Simulation summary

| formula | space group | case | functional | remark | result |
|---|---|---|---|---|---|
| BSe | R3m, rhombohedral | nanosheet, 2 monolayers | HSE06+D3 | - | cleaving energy 0.23 J m⁻² |
| La4Cu6MnS10 | P-1 | - | r2SCANh | in its own antiferromagnetic order | net spin moment 0.00 μ_B/atom |
| zinc-blende GaSb | F4̄3m, cubic | Te_{Sb}–Ga_{Sb} complex | HSE | - | binding energy E_b (> 0 is attractive) for (Ga_{Sb}–Te_{Sb})⁻ from Ga_{Sb}²⁻ + Te_{Sb}⁺ 0.47 eV |
| SrCa₂Ga₃ | Cmmm, orthorhombic | - | r²SCAN | - | reflectance dip wavelength 500 nm; reflectivity at the bottom of the spectral dip 48 % |
| FeNi₃B₂ | Fmm2, orthorhombic | - | r²SCAN | - | volume magnetization μ_0M 0.68 T; spin polarization of the density of states at the Fermi level -48 % |
| Sc₄GeTe₄ | C2/m, monoclinic | n-type conduction | HSE06 with spin–orbit coupling | - | Seebeck coefficient at 600 K and a carrier concentration of 1e+18 cm⁻³ -31 μV/K; Seebeck coefficient at 600 K and a carrier concentration of 1e+19 cm⁻³ -33 μV/K; Seebeck coefficient at 600 K and a carrier concentration of 1e+20 cm⁻³ -42 μV/K; Seebeck coefficient at 600 K and a carrier concentration of 1e+21 cm⁻³ -44 μV/K |
| BiSnSbO₆ | P3̄1c, trigonal | T = 600 K | r²SCAN | - | frequency below which phonons contribute 50% of κ_L in 100 nm grains 74 cm-1; frequency below which phonons contribute 90% of κ_L in 100 nm grains 432 cm-1 |
| Ca2Pd12P7 | P-3 | - | r²SCAN | - | plasma frequency ω_p 2.56 eV; v_F,rms 2.69 ×10⁵ m/s; product of electrical resistivity ρ and carrier mean free path λ 22.1 ×10⁻¹⁶ Ω m²; minimum plasma frequency 2.31 eV; largest principal value of ω_p 3.00 eV; ρ_0λ along the best axis 17.2 ×10⁻¹⁶ Ω m² |